Computed values

compound & symmetry & system & method & work function [eV] \\
\hline
Sc2NiIn2Sn4 & Cmmm & (100) surface, 4.2 Å film & DFT (LDA) & 4.19 \\